* TiAl(101) on top of ZrO2(001) (tetragonal zirconia type): r2SCAN+rVV10 (remark: this method failed a lab check: a work of adhesion's change between two substrates) interfacial cleavage energy 1.98 J/m2, adhesion work (no more than twice the surface energy of the metal) 1.98 J/m2, wetting angle θ 91.8 °
* Mg2Si5N8 (No. 9): HSE06 hybrid DFT κ_L along the highest-κ_L direction (BTE, HSE06, 300 K) 13.51 W m-1 K-1
* LaHfP2 (No. 166): r2SCAN meta-GGA (remark: metallic, and in good metals electrons carry most of the heat) κ_el at 300 K from the Wiedemann–Franz relation 39 W m-1 K-1, ratio of bulk modulus to shear modulus 1.62, longitudinal elastic wave velocity (v_l) 5.26 km s⁻¹, S-wave velocity V_S 3.06 km s⁻¹, Debye sound velocity v_D 3.39 km s⁻¹, T_D 360 K, glass limit of κ_lat 0.80 W m-1 K-1
* Ba2Cu2PtO6 (Cm): r2SCAN+U antiferromagnetic transition temperature 27 K, magnetic ordering temperature in the mean-field approximation 42 K, Weiss constant θ 18 K, energy width of the spin-wave spectrum 35 meV, spin-wave velocity v_sw (maximum) 5.9 km s⁻¹, magnon velocity (minimum) 1.4 km s⁻¹
* La2LuAg (No. 139): r2SCAN meta-GGA volume 29.8 Å^3/atom
* RbMnTiSe3 (No. 11): r2SCAN meta-GGA (remark: With all its spins parallel, the crystal lies 56 meV per spin above this order in r2SCAN+rVV10, which is far less than in the model. So its spins don't follow the model, and none of these values can be relied on) mean local plus induced spin moment per Mn atom 4.53 μ_B, mean local plus induced spin moment per Ti atom 0.81 μ_B
* AgBiSCl2 (Cmcm), Cl on S's site: r2SCAN with HSE06 band edges (remark: further charges may be stable) (+/-) CTL above the VBM 1.71 eV, (+/-) CTL below the CBM 0.25 eV
* Nd4Si3S12 (R3c), at 600 K: r2SCAN meta-GGA 3rd-order/2nd-order force ratio in percent for thermal displacements with classical statistics 23, 100 × τ_4ph⁻¹/τ_total⁻¹ for heat-carrying modes 27, coherences' conductivity κ_C as a percentage of total lattice thermal conductivity 66
* EuCuTeF(101) surface (No. 129), Te-terminated, with CuF beneath: r2SCAN meta-GGA scalar surface stress ½ Tr f (positive if tensile) 0.3 N/m
* ordered GaSb0.75As0.25 (No. 215), Sb vacancy (VSb), Δμ at the growth limit of lowest defect ΔH_f: r2SCAN+rVV10 with HSE06 band edges midgap formation energy 2.73 eV
* Re2SbO6 (C2/c): HSE06 + SOC intrinsic σ/τ along the most conductive axis at 300 K 180 ×10¹⁸ per Ω m s, intrinsic σ/τ along the most conductive axis at 600 K 180 ×10¹⁸ per Ω m s, intrinsic σ/τ along the most conductive axis at 900 K 170 ×10¹⁸ per Ω m s, undoped σ/τ along the second-best conducting axis at 300 K 160 ×10¹⁸ per Ω m s, undoped σ/τ along the second-best conducting axis at 600 K 160 ×10¹⁸ per Ω m s, undoped σ/τ along the second-best conducting axis at 900 K 160 ×10¹⁸ per Ω m s
* LiIn2AsSe2 (No. 119): r2SCAN+rVV10 volume 26.5 Å^3/atom